Calculated properties

Na2CrF4 (sodium chromium fluoride) in P2_1/c, no. 14 by a learned potential, Reuss's bound at 300 K, on a structure that the potential relaxed and DFT didn't => Reuss bulk modulus at 300 K by a learned potential 44.1 GPa
TbRe2AlC (terbium rhenium aluminum carbide) in Cmcm, no. 63 by PET-OMat, Reuss's bound at 300 K, on a structure that the potential relaxed and DFT didn't => Reuss bulk modulus at 300 K by a learned potential 181.3 GPa
NaDyPb2 intermetallic in P4/mmm, no. 123 by PET-OMat, Reuss's bound at 300 K (on a structure that the potential relaxed and DFT didn't) => Reuss bulk modulus at 300 K by a learned potential 35 GPa
diniobium carbide in P-3m1, no. 164 by PET-OMAD, Reuss's bound at 300 K (on a structure that the potential relaxed and DFT didn't) => Reuss bulk modulus at 300 K by a learned potential 184 GPa
LuCd2 intermetallic in P6/mmm, no. 191 by a learned potential, Reuss's bound at 300 K, on a structure that the potential relaxed and DFT didn't => Reuss bulk modulus at 300 K by a learned potential 63.6 GPa
Y4Sb3 (yttrium antimonide) in I-43d, no. 220 by a learned potential, Reuss's bound at 300 K, on a structure that the potential relaxed and DFT didn't => Reuss bulk modulus at 300 K by a learned potential 72.1 GPa
NaNbTe2 (sodium niobium telluride) in P6_3/mmc, no. 194 by PET-MAD, Reuss's bound at 300 K (on a structure that the potential relaxed and DFT didn't) => Reuss bulk modulus at 300 K by a learned potential 45 GPa
Zr5CuBi3 in P63/mcm by a learned potential, Reuss's bound at 300 K, on a structure that the potential relaxed and DFT didn't => Reuss bulk modulus at 300 K by a learned potential 112.4 GPa